DFT results

- Y₂Cu₃Ga₄Al in P4̄m2: r²SCAN nearest neighbours (Cu–Ga) 2.35 Å, nearest neighbours (Ga–Al) 2.53 Å, nearest neighbours (Y–Ga) 3.09 Å